Formula & Space group & Case & Functional & Remark & Result \\
\hline
ZnLiPS4 & I-4, no. 82 & - & r2SCAN meta-GGA & - & mean phonon frequency (Li) 322 cm-1; mean phonon frequency (Zn) 142 cm-1; mean phonon frequency (P) 411 cm-1; mean phonon frequency (S) 253 cm-1 \\
AuPd4Ni & Pmmm, no. 47 & - & r2SCAN meta-GGA & - & absorption of a small sphere in water (400 to 700 nm) 17 μm²/μm³; absorption of a small sphere in water (700 to 1350 nm) 3.8 μm²/μm³ \\
Pd4Sc2LuSi4 & Immm, no. 71 & - & r2SCAN meta-GGA & - & states at the Fermi level 0.46 per eV per atom \\
SnGe5 & Pmm2, no. 25 & phosphorus incorporated on the germanium sublattice (P(Ge)) (site 4 of 7), 1 in every 20 substituted & DFT (PBEsol) & - & substitution energy 0.41 eV \\
TiHfO4 & P2/c, no. 13 & - & r2SCAN meta-GGA & - & electronic permittivity 5.40; lowest optical vibration at Γ 106 cm⁻¹; highest vibration at Γ, with the longitudinal shift 815 cm⁻¹ \\
In4AsP3 & Pm-3m, no. 221 & under uniaxial strain of -2% in the [110] direction & HSE06 hybrid DFT & - & lowest optical phonon at the zone centre (negative if imaginary) 40.52 cm⁻¹ \\
La2GeTe4 & C2/m & - & HSE06 hybrid DFT & - & calculated band gap 1.18 eV \\
CuIrSi2 & P21/m, no. 11 & - & r2SCAN meta-GGA & - & volume 14.3 Å³ per atom \\
Cs3SmEr2Se6 & C2/m & - & r2SCAN+rVV10 & 4f levels left out & energy above hull 2 meV/atom; density 5.90 g/cm³ \\
Cu2Zn0.25Fe0.75GeSe4 & I-42m, no. 121 & random alloy & r2SCAN meta-GGA & - & mean nearest neighbour distances (Zn–Se) 2.47 Å; mean nearest neighbour distances (Fe–Se) 2.44 Å \\
Na3POS3 & Cmc21 & at 300 K & r2SCAN meta-GGA & - & median speed (heat carriers) 2.3 km/s \\
brannerite-type V2MgO6 & - & for T = 300 K & r2SCAN+rVV10 & - & median free path (heat carriers) 11 nm; median speed (heat carriers) 3.3 km/s; median lifetime (heat carriers) 3.2 ps \\
blue bronze Mo10K3O30 & - & - & optB86b-vdW & - & energy of formation -2.15 eV per atom \\
In12ZrLa3 & P4/mmm, no. 123 & - & r2SCAN meta-GGA & - & resistivity times mean free path along worst axis 23.8 ×10⁻¹⁶ Ω m² \\
Co2ZrSn & P63/mmc & - & r2SCAN meta-GGA & - & electrons per atom (filled shells, Sn 5p) 3.1; band centre from the Fermi level (filled shells, Sn 5p) -3.42 eV \\
Co6MgAs3P & Amm2, no. 38 & - & r2SCAN meta-GGA & - & electrons per atom (filled shells, P 3p) 3.8; band centre from the Fermi level (filled shells, P 3p) -5.20 eV \\
Ag2NO3Cl & Pnma, no. 62 & - & r2SCAN shifted to the HSE06 gap & - & refractive index at 589 nm (along a) 1.96; refractive index at 589 nm (along b) 2.09; refractive index at 589 nm (along c) 1.92 \\
CeEuCo4Si4 & P4/mmm & - & r2SCAN meta-GGA & - & resistivity times mean free path along worst axis 22.9 ×10⁻¹⁶ Ω m²; spin polarisation of current -82 % \\
ZnHgCd2S4 & Pm, no. 6 & biaxially strained by +1.5% in the (001) plane & DFT (PBEsol) & - & volume 23.8 Å³ per atom \\
MgGa2SiAs4 & P2221 & (120) surface & r2SCAN+rVV10 & - & surface ionization energy 5.29 eV \\
Na3YC3O9 & Ama2, no. 40 & - & r2SCAN meta-GGA & - & electron density of states mass 0.93 m_e; effective density of conduction states at 300 K 2.3e+19 per cm³; distance to the next conduction band 0.19 eV; hole mass 3.6 m_e; hole density of states mass 3.7 m_e; effective density of valence states at 300 K 1.8e+20 per cm³ \\
MnPd2 & C2/m & - & r2SCAN meta-GGA & - & net moment 0.00 μB per atom \\
CdSeO4 & Pmn21, no. 31 & - & r2SCAN shifted to the HSE06 gap & - & onset of direct absorption at 1 per μm 4.74 eV; calculated onset above band gap 0.53 eV; onset of direct absorption at 10 per μm 5.58 eV; direct absorption at 589 nm 0.00 per μm; efficiency of an ideal solar cell 0.5 μm thick by direct absorption 0.0 % \\
Pd2CoNiTe6 & R3, no. 146 & - & r2SCAN meta-GGA & - & net moment 0.15 μB per atom \\
HgSbAs & R3m, no. 160 & - & r2SCAN+rVV10 & - & interband ε2 (3 eV) 19; interband ε2 (5 eV) 6.8 \\
Mo10MgAg6O33 & P1, no. 1 & - & r2SCAN+U & - & field gradient Vzz (Mg) -1.40 ×10²¹ V/m²; field gradient's asymmetry (Mg) 0.15; quadrupole coupling size (Mg) 6.73 MHz; highest NQR line (Mg) 2.01 MHz \\
Al3Rh4Zr & R-3m, no. 166 & - & r2SCAN meta-GGA & - & mean Bader charge (Zr) 1.70 e; mean Bader charge (Rh) -1.83 e; mean Bader charge (Al) 1.88 e \\
NiLaSb & P63/mmc, no. 194 & - & r2SCAN meta-GGA & - & mean Bader charge (La) 1.54 e; mean Bader charge (Ni) -0.55 e; mean Bader charge (Sb) -1.00 e \\
Cu3Pt5Li(301) surface & Pmmm, no. 47 & - & r2SCAN meta-GGA & - & work function 5.04 eV \\
Ru2CaBa3O9(01-11) surface & P-3m1, no. 164 & Ba (out of Ba3O) termination above O, from the bulk band edges & r2SCAN meta-GGA & - & surface electron affinity 2.22 eV \\
Hf2VPt & P4/mmm & - & r2SCAN meta-GGA & - & unscreened plasma energy of free electrons 4.33 eV; least unscreened plasma energy over polarisations 3.64 eV; lowest plasmon 13.48 eV; sunlight absorbed by an opaque piece 45 %; daylight through a 10 nm film 22 %; width of hyperbolic range 0.00 eV \\
Cs2GeP2 & Ibam, no. 72 & (100) plane strained biaxially by -3.6%, remaining dimensions unchanged & PET-MAD-S 1.6 (machine-learned potential) & - & lowest optical phonon at the zone centre (negative if imaginary) 48.44 cm⁻¹ \\